crystal; symmetry; theory; remark; result
CdHgMg; No. 107; PBEsol; -; magnetic moment 0.00 μB per formula unit
CoFe₂Si; No. 215; r2SCAN; -; total magnetic moment per formula unit 5.66 μB
As₂BaMnNi; No. 22; r2SCAN; "doubtful; another spin order may be lower"; magnetic moment per formula unit 3.00 μB
Fe₅MnTi₆; No. 65; r2SCAN; -; total magnetic moment per formula unit 0.00 μB
Al₂MgO₆Te; No. 148; r2SCAN+rVV10; -; total magnetic moment 0.00 μB/formula unit
Hf₄N₁₅Sc₁₂; No. 229; r2SCAN; -; total magnetic moment per formula unit 0.00 μB
Hf₂N₃Sc; No. 71; r2SCAN; -; magnetic moment per formula unit 0.00 μB
AgF₆NiRb₂; No. 225; LDA; -; net magnetic moment 1.0 μB per formula unit
Cr2Co3Cu; P4/mmm; OFR2; another spin order may be lower; total magnetic moment 0.94 μB per formula unit
In₂N; No. 156; r2SCAN; -; net moment 0.00 μB/formula unit
Nb12RhSn3; Pmmm; r2SCAN; -; net magnetic moment 0.00 μB per formula unit
NbTe₄Tl₃; No. 217; r2SCAN+rVV10; -; total magnetic moment 0.00 μB per formula unit